Computed values

Compound & Symmetry & Functional & Result \\
\hline
tetragonal V$_{2}$O$_{5}$ (vanadium pentoxide) & P4/n & r2SCAN+U+rVV10 & volume of the unit cell 168.8 Å³; number of atoms in the cell 14 \\
cubic N1 Sc3 Sn1 & Pm$\bar{3}$m & r²SCAN & volume of the unit cell (5 atoms) 87.80 Å³ \\
Y6Ti21C26 & Fm-3m & r²SCAN & volume of the unit cell (Z = 4) 2436 Å³; volume per atom 11.49 Å³ \\
hexagonal Mg1 Se2 Sn1 & P$\bar{6}$m2 & LDA & volume of the unit cell (4 atoms) 111.3 Å³ \\
Zr3AlN & Pm-3m & r²SCAN & volume of the unit cell (Z = 1) 88.45 Å³ \\
rhombohedral Al1 Bi2 La1 O6 & R3 & GGA-PBE & volume of the unit cell (hexagonal axes, Z = 3) 443.6 Å³ \\
rhombohedral KN$_{3}$ (potassium azide) & R$\bar{3}$m & HSE & volume of the unit cell (hexagonal axes) 250.6 Å³; number of atoms in the cell 12 \\
hexagonal Pa1 Pt3 & P6$_{3}$/mmc & r²SCAN & volume of the unit cell (Z = 2) 143.8 Å³; volume per atom 17.98 Å³ \\